DFT results

r2SCAN with spin–orbit coupling predicts that γ-GaSe has an intrinsic carrier conc. (T = 900 K) of 8.7e+15 cm⁻³. HSE06 with spin–orbit coupling gives orthorhombic Pb1 S3 Sn1 in Pnma, orthorhombic an intrinsic carrier conc. (T = 900 K) of 1e+16 cm⁻³. HSE06 with spin–orbit coupling gives hexagonal Ca1 Ge1 Mg1 in P-62m, hexagonal an intrinsic carrier conc. (T = 300 K) of 1.8e+16 cm⁻³, an intrinsic carrier conc. (T = 600 K) of 7.7e+17 cm⁻³ and an intrinsic carrier conc. (T = 900 K) of 4.6e+18 cm⁻³. r2SCAN with spin–orbit coupling predicts that ZnGa2SiAs4 in I-42m has an intrinsic carrier conc. (T = 600 K) of 1.9e+14 cm⁻³ and an intrinsic carrier conc. (T = 900 K) of 2.2e+16 cm⁻³. r2SCAN with spin–orbit coupling gives cubic ordered Cd<sub>0.75</sub>Zn<sub>0.25</sub>Te in P-43m, cubic an intrinsic carrier conc. (T = 600 K) of 3.8e+14 cm⁻³ and an intrinsic carrier conc. (T = 900 K) of 2.4e+16 cm⁻³.